Sn3GeCSi7 in Cm, #8 by PET-OMat-S (machine-learned potential) (remark: doubtful: the cell and its end members may not have kept one structure) => E_mix (ref. Sn3Ge2Si7 and Sn3C2Si7, both Cm) 70.96 meV atom⁻¹